First-principles data

Ta3InC2 (tantalum indium carbide) (space group No. 194) by DFT-r2SCAN -> net magnetic moment 0.00 μB per formula unit
Ru7Nb3O20 (ruthenium niobium oxide) (space group No. 35) by DFT-r2SCAN (remark: the magnetic order is undecided) -> total magnetic moment 3.88 μB per formula unit
Fe2(SeO3)3 (ferric selenite) (space group No. 176) by vdW-DF2 (remark: in its own antiferromagnetic order) -> total magnetization per formula unit 0.00 μ_B
Be3Al2C3 (beryllium aluminum carbide) (space group No. 8) by DFT-r2SCAN -> net magnetic moment 0.00 μB/formula unit
CoAl2Te4 (cobalt aluminum telluride) (space group No. 164) by r2SCAN+rVV10 (remark: the magnetic order is undecided) -> magnetic moment per formula unit 1.00 μB
MoIr2Co intermetallic (space group No. 139) by r2SCAN+rVV10 (remark: another spin order may be lower) -> net magnetic moment 1.86 μB per formula unit
La3NdNi4 (space group P3m1) by DFT-r2SCAN (remark: 4f moments left out) -> magnetic moment per formula unit 0.10 μB
CdRh2S4 (cadmium rhodium sulfide) (space group No. 227) by r2SCAN+rVV10 -> total magnetic moment 0.00 μB/formula unit
Na3ReH6 (sodium rhenium hydride) (space group No. 225) by PBEsol+SOC (remark: another spin order may be lower) -> net magnetic moment 1.93 μB per formula unit
NiFe2S6 (nickel iron sulfide) (space group No. 58) by r2SCAN+rVV10 -> total spin moment 0.00 μB/formula unit
CsNa2P11 (cesium sodium phosphide) (space group No. 155) by DFT-r2SCAN -> total magnetic moment per formula unit 0.00 μB
CrMoAg6S8 (chromium molybdenum silver sulfide) (space group No. 38) by DFT-PBEsol (remark: another spin order may be lower) -> net magnetisation 1.90 μB per formula unit
Pd3InAs3 (palladium indium arsenide) (space group No. 29) by r2SCAN+rVV10 -> net magnetic moment 0.00 μB/formula unit
BaSr2FeSn2O9 (space group No. 164) by r2SCAN+rVV10 (remark: another spin order may be lower) -> net magnetisation 4.00 μB per formula unit
CePt3Be2 (space group P6/mmm) by DFT-r2SCAN -> total magnetic moment per formula unit 0.00 μB
Ba3Mo2O9 (space group R-3c) by r2SCAN+U -> magnetic moment 0.00 μB per formula unit